First-principles data

r²SCAN predicts that Mg2CuAuBi2 (space group Pm) has a volume of the unit cell of 552.2 Å³ and a number of formula units Z of 4.
r²SCAN gives V3MnB2 (space group Amm2) a unit cell volume of 123.8 Å³ and a number of formula units Z of 2.
r²SCAN+U gives Ti2SiO5 (space group I41/amd) a unit cell volume (32 atoms) of 376.0 Å³.
revTPSS gives sodium thioarsenate (space group I-43m) a unit cell volume (Z = 2) of 351.0 Å³.
HSE06+D3 predicts that ordered Ga0.5Al0.5Te (space group R3m) has a volume of the unit cell (hexagonal axes) of 346.9 Å³, a number of atoms in the cell of 12 and a volume per atom of 28.91 Å³.
HSE06 predicts that Ag2ZnSnTe4 (space group I-4) has a unit cell volume (Z = 2) of 518.3 Å³.
LDA gives K2LiRhH6 (space group Fm-3m) a unit-cell volume of 447.2 Å³ and a number of formula units Z of 4.
HSE03 gives Hf2CdC (space group R3m) a unit cell volume (hexagonal axes) of 213.4 Å³ and a number of formula units Z of 3.
r²SCAN gives half-Heusler ErNiSb a cell volume of 248.0 Å³ and a number of formula units Z of 4.
PBE predicts that Hf3SiO8 (space group P2/m) has a unit cell volume (12 atoms) of 136.3 Å³ and a volume per atom of 11.36 Å³.
HSE06 gives LuBiS3 (space group Pnma) a unit cell volume (20 atoms) of 454.0 Å³.
rev-vdW-DF2 predicts that PtAg2Sn4 (space group C2/m) has a volume of the unit cell (Z = 2) of 331.7 Å³.
PET-OMat-S (machine-learned potential) gives MgZnTe2 (space group P3m1) a unit-cell volume of 128.3 Å³ and a number of formula units Z of 1.
PET-OMat-S (machine-learned potential) predicts that Ti2InN MAX phase has a unit cell volume of 116.8 Å³, a number of formula units Z of 2 and a volume per atom of 14.60 Å³.
r²SCAN predicts that dihafnium sulfide (space group P63/mmc) has a unit cell volume of 116.2 Å³ and a number of atoms in the cell of 6.
PBEsol gives delafossite CuInO2 (space group R-3m) a cell volume (hexagonal axes) of 164.2 Å³ and a number of formula units Z of 3.
LDA gives Rb2NaLiCu2As2 (space group Pm) a unit cell volume (8 atoms) of 194.5 Å³.
r²SCAN+rVV10 gives C11H11ClN2Sn (space group P-1) a volume of the conventional unit cell (52 atoms) of 554.8 Å³.
optB88-vdW gives Ti4Co7Ni (space group P2/m) a volume of the conventional unit cell (Z = 1) of 145.8 Å³.
rigid-ion Morse (force field) predicts that BaSrZr2O6 (space group R3m) (remark: doubtful) has a volume of the unit cell (hexagonal axes) of 437.5 Å³ and a number of formula units Z of 3.
r²SCAN gives ZrGeSiO6 (space group P2) a unit-cell volume (9 atoms) of 163.8 Å³ and a volume per atom of 18.20 Å³.
LDA gives Ga5Ge (space group Cmmm) a unit-cell volume of 209.2 Å³ and a number of atoms in the cell of 12.
MS0 predicts that Lu4InGaN2 (space group P-6m2) has a conventional cell volume of 147.4 Å³, a number of formula units Z of 1 and a volume per atom of 18.42 Å³.
PBEsol predicts that lead metastannate (space group Cmcm) has a unit cell volume (Z = 4) of 279.5 Å³.
PBE predicts that TiPtSi (space group Pnma) has a unit cell volume (Z = 4) of 179.9 Å³.
PET-OMAD-S (machine-learned potential) predicts that monoclinic HfO2 (space group P21/c) has a volume of the unit cell of 135.9 Å³ and a number of atoms in the cell of 12.
r²SCAN predicts that hexagonal Na3Sb (space group P63/mmc) has a conventional cell volume (8 atoms) of 231.7 Å³ and a volume per atom of 28.97 Å³.
r²SCAN gives LuAu2In (space group Fm-3m) a cell volume V of 323.7 Å³ and a number of atoms in the cell of 16.
Stillinger-Weber (force field) gives Cd3Hg2SeTe4 (space group R3m) a cell volume (hexagonal axes) of 977.4 Å³, a number of formula units Z of 3 and a volume per atom of 32.58 Å³.
PBEsol gives vanadium(III) oxide (space group R-3) a cell volume V (hexagonal axes) of 290.6 Å³ and a number of atoms in the cell of 30.
PBEsol predicts that iron monosilicide (space group Fm-3m) (remark: not the ground state) has a cell volume V of 100.1 Å³, a number of formula units Z of 4 and a volume per atom of 12.52 Å³.
LDA predicts that potassium aluminate (space group P63/mmc) has a unit-cell volume (Z = 2) of 85.44 Å³.